First-principles data

DFT-PBEsol run on Mg7Sn (P-6m2) finished: unit cell volume (8 atoms) = 180.1 Å³
DFT-PBEsol run on Zr4ZnCdN (P-1) finished: unit cell volume (Z = 2) = 253.4 Å³